First-principles data

Task: estimate the BEEF-vdW result for Rh2Ni3 (Immm) (+1.5% biaxial strain in the (001) plane).
Answer: average DOS within approximately ±0.2 eV of the Fermi level 1.627 states/eV per atom and electron spin polarization in an energy window around E$_{F}$ -21.72 %

Q: What does DFT (r2SCAN) give for BaRh2In9 (P6/mmm)?
A: The plasma frequency is 2.98 eV, the Fermi velocity v$_{F}$ (rms) is 6.85 ×10⁵ m/s, the ρλ is 40.8 ×10⁻¹⁶ Ω m², the smallest intraband plasma frequency is 2.70 eV, the largest intraband plasma frequency is 3.47 eV and the best-axis ρλ is 31.8 ×10⁻¹⁶ Ω m².

Q: What does Boltzmann equation in r2SCAN, with Mg's mass set to 112.4 give for chalcopyrite MgSiP$_{2}$ (I$\bar{4}$2d, No. 122) (temperature: 300, mass of: Mg, mass: 112.4)?
A: The share of κ$_{lat}$ due to interband phonon tunnelling at room temperature (r2SCAN, Boltzmann equation, mass substitution on one element) is 0.75 %, the four-phonon contribution to the total scattering rate of heat-carrying phonons at room temperature with one element's mass modified (BTE, r2SCAN) is 7.7 %, the Λ$_{50}$ at room temperature (phonon BTE, r2SCAN, mass of one element changed) is 361.1 nm, the a-axis lattice thermal conductivity κ$_{lat}$ at room temperature with mass substitution on one element (r2SCAN, phonon BTE) is 15.21 W/(m K), the κ$_{L}$ along b at room temperature (r2SCAN, phonon BTE, modified mass for one element) is 15.21 W/(m K) and the κ$_{ph}$ ∥ c (300 K, phonon BTE, DFT-r2SCAN, modified mass for one element) is 12.61 W/(m K).

Task: estimate the r2SCAN+rVV10 result for the (100) face of Nd$_{3}$Au$_{3}$Bi$_{4}$ (I$\bar{4}$3d, No. 220) (NdAu termination above 2 Bi, from the bulk band edges) (remark: 4f levels left out).
Answer: CBM depth below vacuum 3.71 eV

Task: estimate the PBEsol+DMFT result for NbO (Pm-3m) (+1.5% uniaxial strain along [111]).
Answer: highest long-lived on-site d-electron moment in the paramagnetic (PM) phase 0.114 μB, max. d-shell μ$_{inst}$ 1.581 μB and quasiparticle mass renormalization 1.136

Q: What does PET-OMat-S (machine-learned potential) give for half-Heusler TiPtGe (F$\bar{4}$3m, No. 216)?
A: The volume per atom is 17.9 A^3/atom.

Task: estimate the r2SCAN+U result for CsNiAsF$_{6}$ (C2, No. 5).
Answer: saturation magnetization 0.14 T

Q: What does hybrid DFT (HSE06) give for CrNbO$_{4}$ (C2/m, No. 12)?
A: The largest magnitude of the magnetisation integrated over one Cr-centred atomic sphere is 2.37 μB.

Task: estimate the GAM result for chlorine incorporated on the selenium sublattice (next to 3 Cd and 1 Hg) in Cd$_{4}$Hg$_{3}$S$_{5}$Se$_{2}$ (Cm, No. 8) (site fraction 1/6).
Answer: theoretical electronic gap between occupied and empty levels 0.000 eV

Q: What does r2SCAN+D3(BJ) give for ordered CdSn$_{0.5}$Ge$_{0.5}$S$_{3}$ (R3, No. 146) (keeping the Zn$_{2}$SnGeS$_{6}$ lattice)?
A: The avg. NN distance r$_{NN}$ is 2.415 Å and the mean bond length between the Cd site and its 3 nearest neighbours is 2.513 Å.

Q: What does DFT (r2SCAN) give for Hf$_{4}$CN$_{3}$ (Pm$\bar{3}$m, No. 221)?
A: The absolute Raman efficiency of the dominant peak is 0 ×10⁻⁹ per cm per sr and the Raman efficiency (total) is 0 ×10⁻⁹ per cm per sr.

Task: estimate the DFT (r2SCAN) result for CrFe$_{2}$Rh (I$\bar{4}$m2, No. 119).
Answer: bulk elastic modulus 162 GPa